DFT results

r2SCAN gives cubic W3In (space group Fm-3m) a density of states within about 0.4 eV of the Fermi energy of 0.728 states/eV per atom. PBE gives trigonal W2Ta2CN3 (space group P3m1) a density of states within about 0.4 eV of the Fermi energy of 0.231 states/eV per atom.